When Ta3Pd in Pm-3n is calculated with PET-OMAD-S (machine-learned potential) (remark: without LO-TO splitting), the highest-frequency Γ mode without LO–TO splitting is 241 cm^-1.
When SrAgSbSe3 in P21/m is calculated with r²SCAN+rVV10 (remark: without LO-TO splitting), the highest-frequency Γ mode without LO–TO splitting is 176 cm^-1.